First-principles data

According to r2SCAN, HfBe₂ intermetallic (space group P6/mmm) has a K_0 of 131 GPa. According to r2SCAN+U and HSE06, In₂CrVO₆ (indium chromium vanadium oxide) (space group R3) has a wavenumber ν̃ of the most intense IR line of 464 cm^-1, an absolute infrared intensity of the most intense band of 3789 km/mol, a total intensity of the IR-active modes of 8643 km/mol and a highest polar longitudinal optical phonon frequency of 684 cm^-1. According to HSE06, diffusion of interstitial Ge in monoclinic zirconium oxide (space group P2₁/c) (neutral charge state) has a migration energy for two-dimensional diffusion in the (1 0 0) plane of 2.58 eV. At the r2SCAN level, RbLiNpO₃ (rubidium lithium neptunium oxide) (space group Cmcm) shows a formation enthalpy of -2.69 eV atom⁻¹. At the PBEsol level, YIn₅AlN₇ (yttrium indium aluminum nitride) (space group R3m) (+1% biaxial strain in the (0001) plane) shows an atomic volume of 12.4 Å^3/atom. According to r2SCAN with spin–orbit coupling, C20S2F14 (space group C2/m) has a spin splitting of the valence band of 0.00 meV, a valence-band linear Rashba/Dresselhaus spin-splitting coefficient of 0.00 eV Å, a spin splitting of the conduction band of 0.00 meV and a linear spin-splitting coefficient of the conduction band of 0.00 eV Å. At the r2SCAN+rVV10 with HSE06 band edges level, a Mg dopant on a Dy site (Mg(Dy)) in Na₃DyCl₆ (sodium dysprosium chloride) (space group P2₁/c) shows an E_ZPL (electron capture, initial charge 0) of 4.80 eV, a reorganization energy for electron capture by the q = 0 defect of 1.93 eV, an average phonon energy ⟨ħω⟩ for electron trapping at a defect of charge 0 of 28 meV, a lower bound on the Huang–Rhys factor S for electron capture in charge state 0 of 69.7, a configuration-coordinate crossing-point barrier for electron capture by the 0 charge state of 1.07 eV and an E_em (radiative e⁻ capture, initial charge 0) of 2.87 eV. According to r2SCAN, Hf₂Zr₃Sb₃ (hafnium zirconium antimonide) (space group P6₃/mcm) has a formation enthalpy of -0.67 eV atom⁻¹. At the r2SCAN+rVV10, against HSE06's band edges level, interstitial H (Hᵢ) in In₂AlAs₃ (indium aluminum arsenide) (space group Cmc2₁) shows a donor ionization energy of 0.52 eV, an acceptor charge transition level referenced to the VBM of 0.59 eV, an ionization energy of the deepest defect level, measured from the nearer band edge of 0.52 eV and a defect formation energy of interstitial hydrogen in the +1 charge state for E_F at the top of the valence band of 1.31 eV. According to r2SCAN, Cu₃SiO₅ (space group Pc) has a total magnetic moment per atom of 0.00 μ_B/atom. According to r2SCAN+rVV10, PrHoSe₃ (praseodymium holmium selenide) (space group Cmcm) (remark: 4f levels left out) has an E_hull of 0.0 meV atom⁻¹ and a crystal density of 6.77 g/cc. At the HSE06 level, BaSn₆ intermetallic (space group Cmcm) shows a DOS near E_F (about ±0.4 eV) of 0.272 states/eV per atom.